Calculated properties

Formula & Symmetry & Method & Result \\
\hline
tetragonal Rh$_2$CrSn intermetallic & P4/mmm & r²SCAN & field gradient Vzz (Sn) 3.18 ×10²¹ V/m²; field gradient's asymmetry (Sn) 0.00 \\
EuNiSi2 & Cmcm & r2SCAN+U & mean spins with what they induce (Eu) 7.04 μB \\